Crystal & Method & Remark & Barrier height Φ$_{Bn}$ [eV] & Barrier height Φ$_{Bp}$ [eV] \\
\hline
ML MoSSe (Se side down) contacted by Sn (101) & r2SCAN+rVV10 with HSE06 band edges & this method failed a lab check: a barrier's change between two contacts, against spectra & 0.910 & 1.04 \\
face-centered cubic Rh (111) contact on trigonal CaMg$_2$Sb$_2$ (0001) & r2SCAN+rVV10 with HSE06 band edges & this method failed a lab check: a barrier's change between two metals on one substrate & 0.330 & 0.844 \\
ML GaS contacted by Sb (01$\bar{1}$2) & r2SCAN+rVV10 with HSE06 band edges & this method failed a lab check: a barrier's change between two contacts, against spectra & 0.758 & 2.52 \\
H-phase Ti$_2$AlN (0001) contact on trigonal Rb$_2$PtC$_2$ (11$\bar{2}$0) & r2SCAN+rVV10 with HSE06 band edges & this method failed a lab check: a barrier's change between two metals on one substrate & 0.50 & 0.99 \\
B2 TmTl (110) contact on cubic BN (110) & r2SCAN+rVV10 with HSE06 band edges & this method failed a lab check: a barrier's change between two metals on one substrate; 4f levels left out & 3.02 & 2.77 \\
tetragonal CuAl$_2$ (101) contact on orthorhombic RuGa$_2$ (111), coincidence cell 2 & r2SCAN+rVV10 with HSE06 band edges & this method failed a lab check: a barrier's change between two metals on one substrate & 0.511 & 0.0783 \\
interface between ScIr and AlN (10$\bar{1}$0) & r2SCAN with HSE06 band edges & this method failed its lab check & 2.13 & 3.47 \\
α-Co$_2$Si (100) contact on cubic CeO$_2$ (111) & r2SCAN+rVV10 with HSE06 band edges & this method failed a lab check: a barrier's change between two metals on one substrate & 0.740 & 2.74 \\
interface between ScNi$_2$ and H-terminated diamond (110) & r2SCAN with HSE06 band edges & this method failed its lab check & 4.33 & 0.97 \\
P63/mmc Ru(0001) on Pm-3m KZnF3(110) & r2SCAN+rVV10 with HSE06 band edges & this method failed a lab check: a barrier's change between two metals on one substrate & 2.44 & 3.94 \\
Pnma PtSi(100) on C2/m As2Te3(001) & r2SCAN+rVV10 with HSE06 band edges & this method failed a lab check: a barrier's change between two metals on one substrate & 0.26 & 0.41 \\
Pm-3m ZrRu(111) on P-3c1 Mg4Nb2O9(0001) & r2SCAN+rVV10 with HSE06 band edges & this method failed a lab check: a barrier's change between two metals on one substrate & 0.61 & 4.64 \\